Computed values

* Y₃Ru₄Si₁₂ (Cmce), neutral vacancy on the silicon sublattice (V_Si), Wyckoff 8d, x = 0.29, y = 0, z = 0, silicon-rich growth: r²SCAN unrelaxed defect formation energy 1.34 eV, net magnetic moment change Δμ 0.0 μ_B
* MgZn₂S₃ (Imm2), absolute temperature 600 K: r²SCAN frequency at 50% cumulative lattice thermal conductivity 46 cm^-1, frequency at 90% cumulative lattice thermal conductivity 109 cm^-1
* As₂Te₃O₁₁(010) surface (P1̄), terminated by O (out of AsTeO), with O, O, AsTe (out of AsTeO) and O beneath, from the bulk band edges: r²SCAN+rVV10 surface ionisation energy 7.54 eV
* MgCdTe2 (R3m), Al on Mg's site: HSE06 charge-state transition level (+/0) referenced to the VBM 2.19 eV, charge-state transition level (+/0) under the CBM 0.03 eV
* Sc6Cu5Al (Cmmm): r²SCAN V/N 17.4 Å3/atom
* ScAlTe₃ (Ama2): r²SCAN+rVV10 and r²SCAN peak center of the strongest Raman line 55 cm^-1, percentage of the total Raman spectral area in the strongest line 18, Raman efficiency (strongest line) 2200 ×10⁻⁹ per cm per sr, spectrally integrated Raman efficiency (all bands) 12000 ×10⁻⁹ per cm per sr, average electronic permittivity ε_el 7.73
* Bi₂SnTe₄(101̄7) surface (R3̄m), terminated by a half layer of Bi₂SnTe₂, with Te beneath, from the bulk band edges: HSE06 surface ionisation energy 4.86 eV
* VNiB (Pnma): r²SCAN V/N 9.4 Å3/atom
* I4/mmm Sr4P2O(101) on P-3m1 SrMg2Sb2(0001): r²SCAN+rVV10 with HSE06 band edges valence band lineup (Sr₄P₂O measured from SrMg₂Sb₂) -0.86 eV, conduction band lineup (Sr₄P₂O measured from SrMg₂Sb₂) -0.25 eV
* AgCuScAlS₄ (I4̄): r²SCAN+D3(BJ) static relative permittivity 9.1
* FeGeOTe (Pbcm): r²SCAN average spin moment per Fe atom including induced moments 3.91 μ_B
* Sc6O (P-31m), -4.5% uniaxial strain along [0001]: HSE06 DOS near E_F (about ±0.2 eV) 1.052 states/eV per atom, E_strain 18.05 meV/atom, axial stress under uniaxial loading (tensile positive) -5.813 GPa
* MgCu₂B₂ (I4/mmm): MACE-MPA-0 (machine-learned potential) elastic stiffness constant C44 57.94 GPa, ν_VRH 0.273, v_L (polycrystal) 5.682 km/s, isotropic aggregate V_S 3.175 km/s, Debye temperature from elastic wave velocities 479.1 K
* wurtzite GaN (P63mc), As on N's site next to Ca on Ga's site: HSE06 (remark: As_N–Ca_Ga(+4) can rearrange into a lower defect; As_N–Ca_Ga(+4) may not be converged; As_N–Ca_Ga can rearrange into a lower defect; the host may rearrange around As_N–Ca_Ga(+4)) charge-state transition level (4+/3+) referenced to the VBM 0.17 eV, charge-state transition level (4+/3+) under the CBM 3.03 eV
* Rb₃Y₂PaTe₆ (C2/m): r²SCAN+rVV10 NN Y–Te separation 3.11 angstrom, NN Pa–Te separation 3.15 angstrom, NN Rb–Te separation 3.59 angstrom
* Ti₂Ge₃C₅ (P3m1): PBEsol lowest zone-centre optic mode frequency (negative when imaginary) 84.73 cm^-1, average ε_∞ 12.16, average lattice thermal conductivity at 300 K 80.05 W/(m K), lattice thermal conductivity κ_⊥ (normal to c) at 300 K 101.4 W/(m K), average lattice thermal conductivity of the isotopically pure crystal at 300 K 125.3 W/(m K), zero-frequency electronic refractive index (directional average) 3.486
* Ca₂Zn (I4/mmm): r²SCAN shear modulus of elasticity 18.2 GPa, Young's modulus (Y) 44.5 GPa, Poisson ratio 0.22, crystal density 2.66 g/cm3, bulk modulus 26.5 GPa, universal anisotropy index A^U 0.12
* BaTi₂TeO₈ (C2/m): r²SCAN electron band mass 3.70 m_0
* film of tetragonal CoPt(101) on cubic PbPo(111): r²SCAN+rVV10 shortest interfacial contact distance 2.73 angstrom, interface dipole potential 1.65 eV
* Pd2Au5Zn5 (C2/m): r²SCAN imaginary dielectric function ε_2 (interband only) at 0.5 eV 121, imaginary dielectric function ε_2 (interband only) at 0.75 eV 61, imaginary dielectric function ε_2 (interband only) at 1 eV 38, imaginary dielectric function ε_2 (interband only) at 1.25 eV 19, imaginary dielectric function ε_2 (interband only) at 1.5 eV 12, imaginary dielectric function ε_2 (interband only) at 2 eV 7.1
* Ag₅BiF₈ (I4̄): HSE06 electronic part of the relative permittivity (ε_el) 3.41, refractive index 1.85, optical birefringence 0.026, sub-bandgap reflectance 0.089, clamped-ion polarisability 20.9 Å³ per formula unit
* ScWSi (Pnma): r²SCAN density of states at the Fermi level with spin-orbit coupling 0.42 per eV per atom, SOC-corrected cohesive energy 5.98 eV atom⁻¹
* chalcopyrite CuInS₂ (I4̄2d), sulfur on the indium site (S_In), Δμ at the growth limit of lowest defect ΔH_f: r²SCAN with HSE06 band edges defect formation energy with E_F halfway between the VBM and CBM 2.08 eV
* Ta₆VMo (I4/mmm): r²SCAN net spin moment 0.00 Bohr magnetons per atom